Calculated properties

Crystal & Space group & Functional & Result \\
\hline
KCu2VCl8 & P-1 & r2SCAN+rVV10 & average Bader volume of K 21.8 Å3; average Bader volume of Cu 13.0 Å3; average Bader volume of V 8.4 Å3; average Bader volume of Cl 28.4 Å3 \\
La$_5$Y$_6$Sc & C2/m & r2SCAN & average Bader volume of La 37.7 Å3; average Bader volume of Y 32.5 Å3; average Bader volume of Sc 33.3 Å3 \\
Sc2MgCu & P4/mmm & r2SCAN & average Bader volume of Sc 14.7 Å3; average Bader volume of Mg 25.4 Å3; average Bader volume of Cu 26.6 Å3 \\
NbMn4Fe & F-43m & r2SCAN & average Bader volume of Nb 15.0 Å3; average Bader volume of Mn 12.7 Å3; average Bader volume of Fe 13.6 Å3 \\
Rb2SbB3O8 & P21/c & r2SCAN & average Bader volume of Rb 25.2 Å3; average Bader volume of Sb 8.8 Å3; average Bader volume of B 1.5 Å3; average Bader volume of O 15.3 Å3 \\
Pd$_4$InGe & Pnma & r2SCAN & average Bader volume of Pd 17.1 Å3; average Bader volume of In 15.7 Å3; average Bader volume of Ge 12.3 Å3 \\
Sc$_2$MgIn$_5$ & Amm2 & r2SCAN & average Bader volume of Sc 13.7 Å3; average Bader volume of Mg 7.9 Å3; average Bader volume of In 28.9 Å3 \\
C$_8$H$_{14}$ClN$_3$O$_4$S & P2$_1$ & r2SCAN+rVV10 & average Bader volume of C 7.6 Å3; average Bader volume of H 4.3 Å3; average Bader volume of O 16.6 Å3; average Bader volume of N 13.3 Å3; average Bader volume of S 26.5 Å3; average Bader volume of Cl 33.9 Å3 \\
Zr$_3$Cu$_2$Ga$_4$ & C2/m & r2SCAN & average Bader volume of Zr 15.2 Å3; average Bader volume of Cu 15.6 Å3; average Bader volume of Ga 18.6 Å3 \\
C$_{14}$H$_{24}$Cu$_2$O$_{22}$ & P$\bar{1}$ & r2SCAN+rVV10 & average Bader volume of Cu 10.4 Å3; average Bader volume of H 2.3 Å3; average Bader volume of C 5.6 Å3; average Bader volume of O 15.7 Å3 \\
La$_3$LuBeS$_7$ & P6$_3$ & r2SCAN & average Bader volume of La 21.6 Å3; average Bader volume of Lu 12.7 Å3; average Bader volume of Be 2.1 Å3; average Bader volume of S 29.2 Å3 \\
AgCo$_2$Br$_6$ & C2/c & r2SCAN+U+rVV10 & average Bader volume of Ag 18.2 Å3; average Bader volume of Co 14.0 Å3; average Bader volume of Br 33.8 Å3 \\